Computed values

Within r2SCAN with HSE06 band edges, Mg on Cu's site in AgCuHgSiS4 (space group I-4) (in the growth that favours it most) is found to have a midgap formation energy of 0.35 eV. Within DFT-PBEsol, CoBi2O6 (space group P-31m) (uniaxial strain ∥ [0001]: +2.4%) (remark: doubtful: two programs disagree under PBEsol) is found to have a N(E) within ~0.2 eV of E_F of 0.468 states/eV per atom, a near-E_F spin polarization of -64.18 %, a largest atomic spin magnetic moment of 2.419 μB and a uniaxial stress (tension positive) of 1.564 GPa. Ac2ReO5 (space group I4/m) was studied in DFT-r2SCAN, where its V_zz at the Ac nucleus equals 11.2 ×10²¹ V/m², its η of the EFG at Ac equals 0.61, its V_zz at the Re nucleus equals 47.3 ×10²¹ V/m², its η of the EFG at Re equals 0.00, its absolute value of the nuclear quadrupole coupling constant of rhenium equals 2217 MHz and its highest ν_NQR(Re) equals 665 MHz. Within r2SCAN+rVV10, Ta7S12 (space group C2/m) is found to have a 5d-projected local density of states at the Fermi level per eV per tantalum atom of 0.78 and a 3p-projected local density of states at the Fermi level per eV per sulfur atom of 0.12.